First-principles data

Formula  Space group  Theory  Remark  Total magnetic moment [μB/formula unit]
CuPtCo  P3m1  DFT-PBEsol  another spin order may be lower  1.92
Cr₂GaCuSe₆  R3  DFT-PBEsol  another spin order may be lower  4.36
CePt2In2  P21/m  DFT-r2SCAN  -  0.00
Mg₂P₂Se₆  P2  r²SCAN+rVV10  -  0.00
MgSb₂P₂O₁₀H₂  P1  DFT-r2SCAN  -  0.00
NaNiMn2O6  C2/m  r²SCAN+U  -  5.0
AlCu₃Ti  Cmcm  DFT-r2SCAN  -  0.00
WSBr  F-43m  r²SCAN+rVV10  -  0.00
GeSbSe4  R-3m  r²SCAN+rVV10  -  0.00
Co₇H  R-3m  DFT-PBEsol  -  10.66
CrPtSr₂O₆  P2₁/c  DFT-r2SCAN  -  2.0
V5GaC2  Immm  DFT-r2SCAN  -  0.00